Calculated properties

Formula  Symmetry  Case  Method  Remark  Result  observed
C14 Fe₂Ta  -  -  r²SCAN  -  isochoric molar heat capacity at 50 K 16.5 J/(mol K); isochoric molar heat capacity at 100 K 41.4 J/(mol K); isochoric molar heat capacity at 200 K 62.7 J/(mol K); isochoric molar heat capacity at 298 K 68.7 J/(mol K); isochoric molar heat capacity at 600 K 73.2 J/(mol K); isochoric molar heat capacity at 1000 K 74.4 J/(mol K)  heat capacity = 17.878 cal/(mol K) (298 K)
ScMgPt2Ga4  Amm2  -  r²SCAN  -  hull distance 12 meV/atom; crystal binding energy relative to isolated atoms 4.34 eV/atom; DOS at EF 0.34 per eV per atom; band value of the electronic specific heat coefficient 6.40 mJ/(mol K²); mass density 9.05 g cm⁻³; SOC-corrected formation energy -0.776 eV/atom  -
PtTiP  Pnma, No. 62  -  r²SCAN  -  hull distance 96 meV/atom; crystal binding energy relative to isolated atoms 5.58 eV/atom; DOS at EF 0.22 per eV per atom; band value of the electronic specific heat coefficient 1.53 mJ/(mol K²); mass density 10.44 g cm⁻³; SOC-corrected formation energy -0.978 eV/atom  -
V4MoMn3  P4/mmm  -  r²SCAN  -  hull distance 19 meV/atom; crystal binding energy relative to isolated atoms 4.43 eV/atom; DOS at EF 0.40 per eV per atom; band value of the electronic specific heat coefficient 7.52 mJ/(mol K²); mass density 7.12 g cm⁻³  -
Hf2ZrPtAu2Al3  Amm2  -  r²SCAN  -  hull distance 0.0 meV/atom; crystal binding energy relative to isolated atoms 5.49 eV/atom; DOS at EF 0.30 per eV per atom; band value of the electronic specific heat coefficient 6.30 mJ/(mol K²); mass density 11.48 g cm⁻³; SOC-corrected formation energy -0.889 eV/atom  -
PtIrFe₆Ti₈  I4/mmm, No. 139  -  PBEsol+DMFT  -  linear specific heat coefficient γ 39.26 mJ/(mol K²)  -
MgGeP  R3̄m, No. 166  -  r²SCAN  -  hull distance 96 meV/atom; crystal binding energy relative to isolated atoms 3.37 eV/atom; DOS at EF 0.04 per eV per atom; band value of the electronic specific heat coefficient 0.30 mJ/(mol K²); mass density 3.14 g cm⁻³  -
Pt₁₂VSc₃  P4/mmm, No. 123  -  r²SCAN  -  hull distance 0.0 meV/atom; crystal binding energy relative to isolated atoms 6.28 eV/atom; DOS at EF 0.67 per eV per atom; band value of the electronic specific heat coefficient 25.1 mJ/(mol K²); mass density 16.92 g cm⁻³; SOC-corrected formation energy -0.946 eV/atom  -
Au₂EuSi₂  I4/mmm, No. 139  -  r²SCAN  -  hull distance 0.0 meV/atom; crystal binding energy relative to isolated atoms 4.26 eV/atom; DOS at EF 0.47 per eV per atom; band value of the electronic specific heat coefficient 5.55 mJ/(mol K²); mass density 10.41 g cm⁻³; SOC-corrected formation energy -0.607 eV/atom  -
NbSc₂LaS₆  Cmcm, No. 63  -  PET-MAD, harmonic, on a structure that the potential relaxed and DFT didn't  -  ω_upper/ω_lower of the lowest phonon gap (MLIP, 1 if none) 1; EZP (ML potential) 41.7 meV/atom; vibrational contribution to the entropy at T = 298 K (ML potential) 270 J/(mol K)  -
CoTiGe  P6₃/mmc, No. 194  on the lattice of MnCoGe  PBEsol+DMFT  -  linear specific heat coefficient γ 8.451 mJ/(mol K²)  -
SnAgTi₆  P6̄m2, No. 187  -  PBEsol+DMFT  -  linear specific heat coefficient γ 26.960 mJ/(mol K²)  -
a-InGaSnOx (In:Ga:Sn = 60:35:5)  -  -  r²SCAN+rVV10  a learned potential made the glass  phonon contribution to the entropy at 300 K 2.56 k_B per atom; E_ZPE 64.1 meV/atom  -
Zn₂RuZr  P4/mmm, No. 123  on the lattice of ZrRuAu2  PBEsol+DMFT  -  linear specific heat coefficient γ 6.848 mJ/(mol K²)  -
calcite-type GaBO₃  R3̄c, No. 167  -  harmonic phonons in HSE06 (as a correction to r²SCAN's)  -  S_vib (298 K, HSE06) 61.5 J/(mol K); lattice heat capacity at 298 K from HSE06 harmonic phonons 75.0 J/(mol K); HSE06 ratio of the top to the bottom of the first phonon gap (1 if gapless) 1.21; ω_max(Γ) (HSE06, no LO-TO splitting) 1271 cm^-1; frequency of the most unstable phonon mode in HSE06 (negative, or 0 if all modes are stable) 0 cm^-1; lowest zone-center optical phonon frequency (HSE06, imaginary shown as negative) 220 cm^-1  -
Ba₃OTe₂  Pnma, No. 62  -  r²SCAN+rVV10  -  isochoric molar heat capacity at 50 K 79.8 J/(mol K); isochoric molar heat capacity at 100 K 117.0 J/(mol K); isochoric molar heat capacity at 200 K 138.6 J/(mol K); isochoric molar heat capacity at 298 K 144.0 J/(mol K); isochoric molar heat capacity at 600 K 148.2 J/(mol K); isochoric molar heat capacity at 1000 K 149.4 J/(mol K)  -
WVNbTaTe₈  Cm, No. 8  +4.5% biaxial strain in the (100) plane  PBEsol+DMFT  -  linear specific heat coefficient γ 52.74 mJ/(mol K²)  -
β-Y₂Si₂O₇  -  -  first-order quasi-harmonic phonons in HSE06 (with r²SCAN's k-mesh correction)  -  orientationally averaged CLTE at T = 300 K calculated with HSE06 2.1 10⁻⁶/K; mean αL (HSE06, 300–1000 K) 3.3 10⁻⁶/K; mode-averaged Gruneisen parameter ⟨γ⟩ from HSE06 at T = 300 K 0.42; HSE06 thermal pressure coefficient at 300 K 0.91 MPa/K; KR (300 K, HSE06) 144.7 GPa; HSE06 isobaric heat capacity at 300 K 188 J/(mol K)  linear thermal expansion coefficient = 3.88 10⁻⁶/K (β, ceramic, 298 to 1373 K); Y2Si2O7 (γ, P21/c): bulk modulus = 112 GPa (ceramic)
amorphous Si67N23H10 at 2.348 g/cm³  -  -  r²SCAN+rVV10  a learned potential made the glass  phonon contribution to the entropy at 300 K 1.82 k_B per atom; E_ZPE 93.6 meV/atom  -
Ni5GaSe2  I4/mmm  -  r²SCAN+rVV10  -  hull distance 0.0 meV/atom; crystal binding energy relative to isolated atoms 4.48 eV/atom; DOS at EF 0.35 per eV per atom; band value of the electronic specific heat coefficient 6.56 mJ/(mol K²); mass density 7.49 g cm⁻³  -
Ru₄Am₃BiO₁₄  R3̄m, No. 166  -  r²SCAN  -  hull distance 8 meV/atom; crystal binding energy relative to isolated atoms 5.30 eV/atom; DOS at EF 0.29 per eV per atom; band value of the electronic specific heat coefficient 15.2 mJ/(mol K²); mass density 9.48 g cm⁻³; SOC-corrected formation energy -1.936 eV/atom  -
YMn2AlC  Cmcm  -  r²SCAN  -  hull distance 75 meV/atom; crystal binding energy relative to isolated atoms 4.63 eV/atom; DOS at EF 0.32 per eV per atom; band value of the electronic specific heat coefficient 3.80 mJ/(mol K²); mass density 5.15 g cm⁻³  -
Ti2IrPd2PtAl2  P-4m2  -  r²SCAN  -  hull distance 38 meV/atom; crystal binding energy relative to isolated atoms 5.61 eV/atom; DOS at EF 0.73 per eV per atom; band value of the electronic specific heat coefficient 13.68 mJ/(mol K²); mass density 10.51 g cm⁻³; SOC-corrected formation energy -0.908 eV/atom  -
Y3Ru4Ga4  I-43m  -  r²SCAN  -  hull distance 73 meV/atom; crystal binding energy relative to isolated atoms 4.94 eV/atom; DOS at EF 0.68 per eV per atom; band value of the electronic specific heat coefficient 17.6 mJ/(mol K²); mass density 7.35 g cm⁻³  -
Co₀.₅₇Ni₀.₂₇Y₀.₁₆ metallic glass  -  -  r²SCAN  a learned potential made the glass  phonon contribution to the entropy at 300 K 3.98 k_B per atom; E_ZPE 32.1 meV/atom  -
Cu5AuAl2  Pbam  -  r²SCAN  -  hull distance 21 meV/atom; crystal binding energy relative to isolated atoms 3.96 eV/atom; DOS at EF 0.29 per eV per atom; band value of the electronic specific heat coefficient 5.44 mJ/(mol K²); mass density 9.15 g cm⁻³; SOC-corrected formation energy -0.210 eV/atom  -
Ga₂AgNi₂  P3̄m1, No. 164  -  PBEsol+DMFT  -  linear specific heat coefficient γ 6.280 mJ/(mol K²)  -
Rh₂Ni₃  R3̄m, No. 166  -  r²SCAN  -  hull distance 43 meV/atom; crystal binding energy relative to isolated atoms 4.93 eV/atom; DOS at EF 0.95 per eV per atom; band value of the electronic specific heat coefficient 11.20 mJ/(mol K²); mass density 10.44 g cm⁻³  -
Ca3Zn2Sn4  C2/m  -  r²SCAN  -  hull distance 36 meV/atom; crystal binding energy relative to isolated atoms 3.01 eV/atom; DOS at EF 0.18 per eV per atom; band value of the electronic specific heat coefficient 3.78 mJ/(mol K²); mass density 5.22 g cm⁻³; SOC-corrected formation energy -0.541 eV/atom  -
Ti₂Sr₂O₅  Pmmm, No. 47  -  PBEsol+DMFT  -  linear specific heat coefficient γ 13.905 mJ/(mol K²)  -
Ti₃As₂  Pnma, No. 62  -  r²SCAN  -  hull distance 0.0 meV/atom; crystal binding energy relative to isolated atoms 4.98 eV/atom; DOS at EF 0.48 per eV per atom; band value of the electronic specific heat coefficient 5.70 mJ/(mol K²); mass density 5.89 g cm⁻³  -
CaMgPd2In4  Amm2  -  r²SCAN  -  hull distance 36 meV/atom; crystal binding energy relative to isolated atoms 3.27 eV/atom; DOS at EF 0.31 per eV per atom; band value of the electronic specific heat coefficient 5.76 mJ/(mol K²); mass density 7.04 g cm⁻³  -